C10H9N in P21/c, monoclinic; DFT (r2SCAN); r2SCAN gap without SOC: 3.02 eV
BaAg2GeS4 in I-42m, tetragonal, electron transport; r²SCAN+SOC; thermopower S with 1e+18 carriers/cm³ at 600 K: -402 μV/K; thermopower S with 1e+19 carriers/cm³ at 600 K: -212 μV/K; thermopower S with 1e+20 carriers/cm³ at 600 K: -74 μV/K
NbFePt6 in P4/mmm, tetragonal; DFT (r2SCAN); principal EFG component Vzz at the Nb site: 0.47 ×10²¹ V/m²; asymmetry parameter of the electric field gradient at Nb: 0.67; magnitude of the Nb quadrupole coupling constant: 3.66 MHz; max. NQR freq. (Nb): 0.588 MHz; principal EFG component Vzz at the Fe site: 5.36 ×10²¹ V/m²
Sc6NiPt5 in Cmmm, orthorhombic; DFT (r2SCAN); plasma frequency ωp: 6.15 eV; rms band velocity at the Fermi level: 6.69 ×10⁵ m/s; electrical resistivity times electron MFP: 8.93 ×10⁻¹⁶ Ω m²; smallest principal plasma frequency: 6.02 eV; ωp,max: 6.31 eV; ρλ product along the best axis: 8.60 ×10⁻¹⁶ Ω m²
ScPdNiSi3 in C2/m, Ag substituting for Pd, 1 in 8; DFT-PBEsol; energy of substitution: 1.53 eV
TiRu2Al3 in Pm; DFT (LDA); DOS near EF (about ±0.2 eV): 0.421 states/eV per atom
AgNiCo3O8 in C2/m, monoclinic; r²SCAN+U (remark: has imaginary modes; may be too low, without LO-TO splitting); phonon cutoff frequency: 653 1/cm
hexagonal dysprosium trihydroxide; DFT (r2SCAN); Bader volume averaged over Dy sites: 12.6 Å3; Bader volume averaged over O sites: 13.0 Å3; Bader volume averaged over H sites: 2.7 Å3
Tl6PuO12 in R-3, rhombohedral; DFT (r2SCAN); magnitude of the Pu spin magnetic moment with spin-orbit coupling: 1.18 Bohr magnetons; net spin moment with SOC: 1.18 μB per formula unit
CeAsS in Pnma, orthorhombic; DFT (r2SCAN); G: 48.3 GPa; Young's modulus (Y): 118 GPa; lateral contraction ratio ν: 0.22; mass per unit volume: 5.94 g/cm^3; K: 69.2 GPa; universal anisotropic index: 0.21
trigonal silver fulminate (AgNCO), pressurized to 4 GPa; PBE0; calculated minimum vertical band gap: 5.137 eV
Ba2MoWO6 in Fm-3m, cubic; hybrid DFT (HSE06); magnetic moment: 0.20 Bohr magnetons per atom
SrYIn2 in P4/mmm, tetragonal; DFT (r2SCAN); principal EFG component Vzz at the Y site: -1.03 ×10²¹ V/m²; asymmetry parameter of the electric field gradient at Y: 0.00; principal EFG component Vzz at the Sr site: 1.90 ×10²¹ V/m²; asymmetry parameter of the electric field gradient at Sr: 0.00; magnitude of the Sr quadrupole coupling constant: 14.0 MHz; max. NQR freq. (Sr): 2.34 MHz
CsAg2HfF8 in C2/m, monoclinic; r²SCAN shifted to the HSE06 gap; direct absorption onset at α = 10 μm⁻¹: 1.12 eV; α at 589 nm (direct transitions only): 2.1 per μm
Cd4Be3Si3O12Te in P-43n, cubic; DFT (r2SCAN) (remark: signs depend on the cell's orientation); ionic contribution to the Pockels coefficient r41: 1.55 pm/V
zincblende Ge0.5Si0.5, Ta interstitial (Ta_i); r²SCAN with HSE06 band edges; number of unpaired electrons in the 0 charge state: 1; number of unpaired electrons in the -1 charge state: 0.00
Li2CrTc3O8 in R3m, rhombohedral; r²SCAN+U; bulk elastic modulus: 165 GPa
YAgSi in P-62m, hexagonal, (10-10) surface, terminated by YAgSi over Ag; DFT (r2SCAN); work function Φ: 3.42 eV
SrZn2Sb2 in P-3m1, trigonal, holes; HSE06+SOC; thermopower S with 1e+18 carriers/cm³ at 900 K: -76 μV/K; thermopower S with 1e+19 carriers/cm³ at 900 K: 14 μV/K; thermopower S with 1e+20 carriers/cm³ at 900 K: 136 μV/K
NdW2O7 in I4/mmm, tetragonal; DFT (r2SCAN); formation energy: -2.63 eV per atom
NiRhIr2 in I-4m2; DFT (r2SCAN); formation energy: -0.01 eV per atom
LiTa3O8 in P21/c, monoclinic, (101) surface; DFT (r2SCAN); surface energy σ: 1.15 J/m^2
Ca4Cu3Al in Pmm2, orthorhombic; DFT (r2SCAN); Cu 3d orbital occupancy per atom: 9.8; DOS-weighted average of E − EF over occupied Cu 3d states: -3.05 eV; Al 3p orbital occupancy per atom: 3.1; DOS-weighted average of E − EF over occupied Al 3p states: -1.75 eV
Ba3MgPtO6 in R-3c, rhombohedral, electron transport; HSE06+SOC (remark: The electrons are so heavy that they may hop rather than move in bands, which the calculation assumes); thermopower S with 1e+18 carriers/cm³ at 300 K: -778 μV/K; thermopower S with 1e+19 carriers/cm³ at 300 K: -580 μV/K; thermopower S with 1e+20 carriers/cm³ at 300 K: -382 μV/K; thermopower S with 1e+21 carriers/cm³ at 300 K: -190 μV/K